Computed values

Compound & Symmetry & Case & Theory & Formation energy [eV/atom] & experimental value \\
\hline
wurtzite HgSe & P63mc & - & r²SCAN+D3(BJ)-ATM & -0.24 & HgSe (α, F-43m): formation enthalpy -58 kJ/mol, or -0.301 eV/atom (298 K, average of high-temperature measurements, third law vapour pressure) \\
monoclinic PbBiO5As & C2/m & - & r2SCAN & -1.42 & - \\
orthorhombic ZnAg5Sc6 & Cmmm & - & r2SCAN & -0.29 & - \\
LaGeF & Cmcm & - & r2SCAN & -2.51 & - \\
monoclinic CeNa3F7 & Cm & - & r2SCAN & -3.45 & - \\
tetragonal CuCo9Cs5As10 & I-4 & - & r2SCAN & -0.35 & - \\
monoclinic Cr3TlS5 & C2/m & - & r2SCAN & -0.99 & - \\
monoclinic Zn3Rh2Mg2 & C2/m & - & r2SCAN & -0.39 & - \\
monoclinic Sc2O5Se & P2_1/c & - & r2SCAN & -2.75 & - \\
orthorhombic Cd5S2Se2Te & Imm2 & - & PBEsol & -0.54 & - \\
tetragonal NiMn3 & P4/mmm & - & r2SCAN & -0.14 & - \\
rhombohedral Ge3Te4 & R-3m & 2D sheet, 1 layer & BEEF-vdW & 0.00 & - \\
H5AsCl2 & Imm2 & - & r²SCAN+D3(BJ) & -0.25 & - \\
hexagonal GaNb2N & P6_3/mmc & - & r2SCAN & -0.81 & - \\
NaInO2 & R-3m & - & PBE+D3 & -1.72 & - \\
monoclinic Ti6N5 & C2/m & - & r2SCAN & -1.85 & - \\